At the DFT (r2SCAN) level, TaNbO5 (space group Cc, #9) shows a conduction-band effective mass 2° off the bc-plane normal of 0.49 m0, an effective electron mass in the b direction of 1.7 m0 and a m_e* (2° from [001]) of 4.2 m0.
At the r2SCAN+rVV10 level, C5H6AgClN4O6 (space group P-1, #2) shows an electron effective mass along the a axis of 5.2 m0 and a m_e* at 9° from the (010) plane normal of 49 m0.
At the r2SCAN+U level, TlFe(PO4)2 (space group C2/m, #12) shows an electron effective mass along a direction 11° from the reciprocal axis c* of 0.95 m0, an electron effective mass at 11° from the a axis of 2.8 m0 and an effective electron mass in the b direction of 4.3 m0.
According to DFT (r2SCAN), La2H4Se (space group R-3m) has a m_n* parallel to the (001) plane of 2.0 m0 and a c-axis electron effective mass of 0.58 m0.
At the r2SCAN+rVV10 level, KLiNpSe3 (space group P21/m, #11) shows an effective electron mass in the b direction of 5.5 m0.
According to r2SCAN+U+rVV10, Na2AgCrBr6 (space group R3, #146) has a m_n* parallel to the (001) plane of 1.9 m0 and a c-axis electron effective mass of 1.1 m0.
According to DFT (r2SCAN), beta-YDS has a m_e* (22° from [001]) of 0.53 m0, a conduction-band effective mass 22° off the bc-plane normal of 0.57 m0 and an effective electron mass in the b direction of 0.62 m0.
At the r2SCAN+rVV10 level, C4H6N4O7 (space group P-1, #2) shows a m_e* (18° from [001]) of 13 m0 and a m_e* at 24° from the (010) plane normal of 22 m0.
At the DFT (r2SCAN) level, LaBi3V4O16 (space group C222) shows an electron effective mass along the a axis of 0.81 m0 and an effective electron mass in the b direction of 6.8 m0.
According to r2SCAN+rVV10, CdInPSe (space group R3m, #160) has a m_n* parallel to the (001) plane of 0.085 m0 and a c-axis electron effective mass of 0.094 m0.
At the DFT (r2SCAN) level, silver metaborate (space group C2/m, #12) shows an effective mass m_n* for electrons 29° away from [101] of 0.41 m0, an effective mass m_n* for electrons 9° away from [10−1] of 0.88 m0 and an effective electron mass in the b direction of 1.8 m0.
According to r2SCAN+rVV10, TlScGa2Br6 (space group R3) has a m_n* parallel to the (001) plane of 4.5 m0 and a c-axis electron effective mass of 1.6 m0.
According to DFT (r2SCAN), Sm3NS3 (space group Pnma, #62) has an effective electron mass in the b direction of 0.30 m0, a c-axis electron effective mass of 0.86 m0 and an electron effective mass along the a axis of 1.1 m0.
At the r2SCAN+U+rVV10 level, cobalt(IV) oxide (space group C2/m, #12) shows an effective electron mass in the b direction of 2.2 m0, an electron effective mass at 4° from the a axis of 3.7 m0 and an electron effective mass along a direction 4° from the reciprocal axis c* of 24 m0.
According to r2SCAN+rVV10, AuSnSbTe3 (space group P21/m) has an effective electron mass along a* of 0.17 m0, an effective electron mass in the b direction of 0.22 m0 and a c-axis electron effective mass of 0.30 m0.
At the DFT (r2SCAN) level, lanthanum zinc pentaborate (space group P21/c, #14) shows an effective electron mass in the b direction of 22 m0.
According to r2SCAN+rVV10, NaMnScTe3 (space group Cmcm, #63) has an electron effective mass along the a axis of 0.83 m0, a c-axis electron effective mass of 1.6 m0 and an effective electron mass in the b direction of 3.5 m0.
According to r2SCAN+U+rVV10, Mn2VCl6 (space group C2/m, #12) has an effective electron mass in the b direction of 0.77 m0.
According to r2SCAN+rVV10, ordered K1.5Na0.5S (space group Ibam, #72) has an electron effective mass along the a axis of 0.33 m0, an effective electron mass in the b direction of 0.35 m0 and a c-axis electron effective mass of 0.36 m0.
According to DFT (r2SCAN), silver chromium diselenide (space group P63/mmc, #194) has a m_n* parallel to the (001) plane of 0.54 m0 and a c-axis electron effective mass of 1.7 m0.
According to r2SCAN+U+rVV10, K2Fe2Br7 (space group P-1, #2) has a conduction-band effective mass 10° off the bc-plane normal of 35 m0 and an effective mass m_n* for electrons 17° away from [011] of 46 m0.
At the r2SCAN+rVV10 level, C14H15FN2O2S (space group P-1, #2) shows a conduction-band effective mass 15° off the bc-plane normal of 4.8 m0, a conduction-band effective mass at 14° to the b direction of 8.2 m0 and an electron effective mass along a direction 4° from the reciprocal axis c* of 39 m0.
At the r2SCAN+rVV10 level, TbTeI (space group Pmmn) shows an electron effective mass along the a axis of 0.61 m0, an effective electron mass in the b direction of 0.65 m0 and a c-axis electron effective mass of 1.1 m0.
According to DFT (r2SCAN), strontium tin oxide (space group P4/mbm, #127) has a m_n* parallel to the (001) plane of 0.30 m0 and a c-axis electron effective mass of 0.28 m0.
At the DFT (r2SCAN) level, Sr5CaO6 (space group C2/m, #12) shows a conduction-band effective mass 34° off the bc-plane normal of 0.52 m0, an effective electron mass in the b direction of 0.53 m0 and a m_e* (34° from [001]) of 0.56 m0.
According to DFT (r2SCAN), yaroshevskite (Cu9V4O18Cl2) has an electron effective mass at 10° from the a axis of 3.0 m0 and an effective mass m_n* for electrons 16° away from [110] of 15 m0.
According to r2SCAN+U, Sr3CoTa2O9 (space group P-3m1, #164) has a m_n* parallel to the (001) plane of 0.77 m0 and a c-axis electron effective mass of 1.0 m0.
At the r2SCAN+rVV10 level, C4H6N4O (space group P21/c, #14) shows an electron effective mass at 3° from the a axis of 10 m0, an electron effective mass along a direction 3° from the reciprocal axis c* of 13 m0 and an effective electron mass in the b direction of 14 m0.
At the DFT (r2SCAN) level, Sr2PdTiO6 (space group P21/c, #14) shows an effective electron mass along c* of 0.31 m0, an electron effective mass along the a axis of 0.51 m0 and an effective electron mass in the b direction of 0.52 m0.
According to r2SCAN+U+rVV10, C6H8FeKN3O10 (space group P2/c, #13) has a c-axis electron effective mass of 1.7 m0, an effective electron mass in the b direction of 2.5 m0 and an effective electron mass along a* of 37 m0.
At the r2SCAN+rVV10 level, SrGeAs2 (space group I-42d, #122) shows a m_n* parallel to the (001) plane of 0.37 m0 and a c-axis electron effective mass of 0.45 m0.
At the r2SCAN+rVV10 level, Rb3TbSb2Te6 (space group C2/m, #12) shows an electron effective mass along the a axis of 0.32 m0, an effective electron mass in the b direction of 0.34 m0 and an effective electron mass along c* of 5.0 m0.